First-principles data

Compound, Symmetry, Functional, D(E_F) [per eV per atom]
InSn4Se5, "Immm, no. 71", r²SCAN+rVV10, 0.17